CdFeTe₂ (Pmc2₁) | r²SCAN+rVV10 | volume of the conventional unit cell: 249.0 Å³ | number of atoms in the cell: 8
MgAg (Pm3̄m) | PET-OMAD-S (machine-learned potential) | volume of the conventional unit cell (Z = 1): 35.30 Å³
GeSb₂Te₄ (R3m) | rev-vdW-DF2 | volume of the conventional unit cell (hexagonal axes, 21 atoms): 655.0 Å³ | volume per atom: 31.19 Å³
cubic SrTiO3 (Pm-3m) | DFT-PBE | volume of the conventional unit cell (Z = 1): 60.86 Å³
K₂ScH₅ (P4/mmm) | DFT-PBEsol | volume of the conventional unit cell (8 atoms): 152.3 Å³ | volume per atom: 19.04 Å³
Y3Pd2Pt (P21/m) | DFT-r2SCAN | volume of the conventional unit cell (12 atoms): 266.2 Å³
Ni₃GeV₄O₁₆ (C2/m) | r²SCAN+U | volume of the conventional unit cell: 542.4 Å³ | number of atoms in the cell: 48
AgCdInS₃ (P2₁) | DFT-r2SCAN | volume of the conventional unit cell: 597.6 Å³ | number of formula units Z: 4 | volume per atom: 24.90 Å³
CrB-type SrSi | rev-vdW-DF2 | volume of the conventional unit cell: 217.4 Å³ | number of atoms in the cell: 8 | volume per atom: 27.17 Å³
TaTiN₂ (P31m) | vdW-DF-cx | volume of the conventional unit cell: 130.4 Å³ | number of formula units Z: 3
3R-MoSe₂ | GFN1-xTB (tight binding) (remark: doubtful: it relaxed to a cell whose proportions differ from the given one's by over 8%) | volume of the conventional unit cell (hexagonal axes): 181.6 Å³ | number of atoms in the cell: 9
Hg2Zn5S6Te (R3m) | PBE+D3 | volume of the conventional unit cell (hexagonal axes): 946.9 Å³ | number of formula units Z: 3